graţianite (Bi₂MnS₄), pair of Bi_Mn and Mn_Bi antisite defects, charge: 0 by r²SCAN -> close anti-site pair energy 0.43 eV